First-principles data

At the HSE06 with spin-orbit coupling where it matters, at 300 K level, geikielite (TiMgO3) (R-3, no. 148) shows a conduction-band DOS effective mass from HSE06 of 16.43 m_e.